crystal	symmetry	case	theory	remark	result
RbTlSn2Cl6	R3	-	PET-OMAD-S (machine-learned potential)	without LO-TO splitting	ω_max(Γ) 246 cm⁻¹
TiHf2GeO8	#35	-	PET-OMat-S (machine-learned potential)	-	isotropic average of the lattice thermal conductivity tensor at 300 K 5.185 W/m·K; average lattice thermal conductivity of the isotopically pure crystal at 300 K 5.199 W/m·K
MgZnMn4S8	C2/m	-	r2SCAN	-	occupation n_3d per Zn atom 10; centre of gravity of the occupied Zn 3d states with respect to the Fermi energy -7.13 eV; occupation n_3d per Mn atom 5.3; centre of gravity of the occupied Mn 3d states with respect to the Fermi energy -3.57 eV; occupation n_3p per S atom 4.9; centre of gravity of the occupied S 3p states with respect to the Fermi energy -3.55 eV
intermetallic Zr8Fe3Cu	#21	-	r2SCAN + SOC	-	magnetocrystalline anisotropy K 0.034 MJ/m³; magnetocrystalline anisotropy energy 0.016 meV per magnetic atom; spin magnetisation 0.22 T
intermetallic MnNiCu2	#139	on the lattice of MnPtCu2	r2SCAN	-	electronic density of states near the Fermi level (within about 0.2 eV) 0.438 states/eV per atom; mean magnitude of the group velocity on the Fermi surface 5.604 10⁵ m/s; spin polarization near the Fermi level -32.82 %; maximum site-projected spin moment 4.052 μB
intermetallic Sr3In2Ga9	#71	-	r2SCAN	-	Fermi-level density of states 0.34 per eV per atom
zinc tantalum nitride Zn2TaN3	#36	Ta interstitial (Ta_{i})	r2SCAN with HSE06 band edges	further charges may be stable	trap level Et − Ev (4+/3+) 1.49 eV; trap depth Ec − Et (4+/3+) 2.01 eV; trap level Et − Ev (3+/2+) 2.40 eV; trap depth Ec − Et (3+/2+) 1.09 eV
sodium gadolinium chloride Na2GdCl5	#62	-	r2SCAN	-	square root of the per-axis mean-square displacement (MSD) of Na at 0 K 0.090 angstrom; square root of the per-axis mean-square displacement (MSD) of Gd at 0 K 0.038 angstrom; square root of the per-axis mean-square displacement (MSD) of Cl at 0 K 0.064 angstrom
intermetallic MnWIr6	#187	-	PBEsol	not the ground state	formation energy from the elements -0.25 eV per atom
ordered SrMg0.5Zn1.5In2	#115	-	r2SCAN	-	orbital-resolved DOS at EF for Sr 4d (eV⁻¹ per Sr atom) 0.45; orbital-resolved DOS at EF for Zn 3d (eV⁻¹ per Zn atom) 0.010; orbital-resolved DOS at EF for In 5s (eV⁻¹ per In atom) 0.046; orbital-resolved DOS at EF for In 5p (eV⁻¹ per In atom) 0.59
ZnSnTeO6	P321	holes	HSE06 + SOC	-	peak τ-scaled power factor σS²/τ at 300 K 12 ×10¹⁰ W/(m K² s); peak τ-scaled power factor σS²/τ at 600 K 15 ×10¹⁰ W/(m K² s); peak τ-scaled power factor σS²/τ at 900 K 14 ×10¹⁰ W/(m K² s)
WVTiC3	P-6	-	PET-OMat-S (machine-learned potential)	without LO-TO splitting	ω_max(Γ) 659 cm⁻¹
strontium rhodium boride Sr2Rh9B6	#191	-	r2SCAN	-	product of resistivity and electron mean free path along the least favourable axis 24.8 ×10⁻¹⁶ Ω m²
intermetallic MnCuAl	#129	-	r2SCAN	-	manganese electric field gradient (Vzz) 1.35 ×10²¹ V/m²; asymmetry parameter of the electric field gradient at Mn 0.00; Mn NQCC (absolute value) 10.8 MHz; highest-frequency Mn NQR line 3.24 MHz; copper electric field gradient (Vzz) 0.34 ×10²¹ V/m²; asymmetry parameter of the electric field gradient at Cu 0.00
Li2TeCl6	#162	P-31m order with 33% unlike pairs	r2SCAN+D3(BJ)	-	cell volume per atom 21.1 A^3/atom
cesium thallium iodide Cs4TlI5	#79	-	r2SCAN+rVV10	-	cell volume per atom 53.5 A^3/atom
Sr2TiGeO6	Fm-3m	-	r2SCAN + SOC	-	valence-band split-off energy 0.019 eV; valence-band spin splitting 0.00 meV; linear-in-k valence-band spin-splitting parameter 0.00 eV Å; ΔSO (conduction band) 0.028 eV; spin-orbit-induced spin splitting in the conduction band 0.00 meV
C28H22CuF12N8OP2	C2	-	r2SCAN+rVV10	-	E_hull 230 meV/atom; atomisation energy per atom 5.03 eV per atom; density 1.89 g/cc
intermetallic MnPt2Al4	#166	(10-11) facet, 10.8 Å film	MACE-MPA-0 (machine-learned potential)	-	surface energy σ 1.58 J/m²
4H-SiC	P63mc	Al on Si's site next to a vacancy of Si	HSE06	Al_Si–v_Si(0) can rearrange into a lower defect; Al_Si–v_Si can rearrange into a lower defect; v_Si can rearrange into a lower defect	E_bind for (Al_{Si}–V_{Si})⁰ from Al_{Si}⁰ + V_{Si}⁰ (> 0 is attractive) 0.35 eV
PtN2	Pa-3	interstitial H, in the growth that favours it most	r2SCAN with HSE06 band edges	-	E_f(q = +1, EF = E_VBM) 2.09 eV; E_f(q = 0, EF = E_VBM) 3.38 eV; E_f(q = -1, EF = E_VBM) 5.29 eV
Pu2NI3	C2/m	-	r2SCAN+rVV10	-	magnetic moment per atom 1.67 Bohr magnetons per atom
scandium titanium indium nitride Sc5TiIn2N2	#139	-	PBEsol	-	formation energy from the elements -1.18 eV per atom
CdHg2S2Se	R3m	-	r2SCAN	doubtful: the gap is so narrow that the bands may be crossed or inverted	calculated bandgap energy 0.05 eV
intermetallic Fe6CoNi	#187	-	r2SCAN	-	formation energy from the elements 0.12 eV per atom
potassium thallium scandium fluoride K2TlScF6	#148	-	r2SCAN	-	DOS effective mass md* of the conduction band 1.4 mₑ; CB effective density of states at 300 K 4.3e+19 cm⁻³; gap to the next-higher conduction band 0.95 eV; hole effective mass mp* 2.4 mₑ; hole DOS effective mass 5.1 mₑ; effective density of states in the valence band at 300 K 2.9e+20 cm⁻³
Mn3Ti3SiAs2	#189	-	r2SCAN	-	lightness in the CIE L*a*b* color space 78; color coordinate a* 4; CIELAB b* (+ yellow, − blue) 7; CIE 1976 a,b chroma 8
lanthanum tin oxide La10Sn4O3	#139	-	r2SCAN	-	lightness in the CIE L*a*b* color space 73; CIELAB b* (+ yellow, − blue) 4; CIE 1976 a,b chroma 5
Pd3In2	I4/mmm	-	HSE06	-	min. optical phonon freq. at Γ (imag. as negative) 84.16 cm⁻¹
calcium zinc oxide CaZn3O4	#215	-	PBEsol	-	min. optical phonon freq. at Γ (imag. as negative) 131.8 cm⁻¹; mean high-frequency relative permittivity 4.495; isotropic average of the lattice thermal conductivity tensor at 300 K 16.53 W/m·K; average lattice thermal conductivity of the isotopically pure crystal at 300 K 17.30 W/m·K; static refractive index n(0) averaged over directions 2.120; birefringence n∥ − n⊥ relative to the optic axis 0.000
ordered Mg0.4Cd0.6S	#160	at 0.5 GPa	PBEsol	-	calculated bandgap energy 1.60 eV
nickel indium tin oxide NiIn2SnO6	#146	at 600 K	r2SCAN+U	-	lattice thermal conductivity κL 5.2 W/m·K; isotopically pure lattice thermal conductivity 5.2 W/m·K; lattice thermal conductivity including grain-boundary scattering (100 nm grains) 3.5 W/m·K; phonon thermal diffusivity 1.6 mm²/s; volumetric heat capacity at constant volume 3.26 MJ/(m³ K); heat-capacity-weighted anharmonic phonon linewidth as a percentage of frequency 3.7